DFT results

* TlCuFeF6 in C2: r2SCAN+U total spin moment 4.00 μB per formula unit
* lithium magnesium zirconium nitride (Li3MgZrN3) in R3m: r²SCAN magnetic moment 0.00 μB per formula unit